Within r²SCAN+rVV10, FeTi4Te8 [No. 12] is found to have a states at Fermi level with spin-orbit coupling of 0.47 per eV per atom.

YPd5Sn [P4/mmm] was studied in DFT (r2SCAN), where its states at Fermi level with spin-orbit coupling equals 0.18 per eV per atom.

Within DFT (r2SCAN), CoSbSe [No. 31] is found to have a states at Fermi level with spin-orbit coupling of 0.11 per eV per atom.

Within r²SCAN+rVV10, Sb11S18 [P1] is found to have a states at Fermi level with spin-orbit coupling of 0.20 per eV per atom.

AuNb2Te4 [No. 156] was studied in r²SCAN+rVV10, where its states at Fermi level with spin-orbit coupling equals 0.52 per eV per atom.

MoNi2Ir [No. 119] was studied in DFT (r2SCAN), where its states at Fermi level with spin-orbit coupling equals 0.79 per eV per atom.

Within DFT (r2SCAN), BaIrIn5 [No. 123] is found to have a states at Fermi level with spin-orbit coupling of 0.32 per eV per atom.

Within DFT (r2SCAN), Th3Si2 [P4/mbm] is found to have a states at Fermi level with spin-orbit coupling of 0.77 per eV per atom.

Within DFT (r2SCAN), NiRuIr2 [P4/mmm] is found to have a states at Fermi level with spin-orbit coupling of 1.19 per eV per atom and a cohesive energy with spin-orbit coupling of 5.87 eV/atom.

Within DFT (r2SCAN), Ba2PdPtGa6 [R-3m] is found to have a states at Fermi level with spin-orbit coupling of 0.22 per eV per atom.

ScHf5N5 [C2/m] was studied in DFT (r2SCAN), where its states at Fermi level with spin-orbit coupling equals 0.35 per eV per atom and its cohesive energy with spin-orbit coupling equals 7.09 eV/atom.

Y3Hf3CoTe2 [No. 189] was studied in DFT (r2SCAN), where its states at Fermi level with spin-orbit coupling equals 0.79 per eV per atom.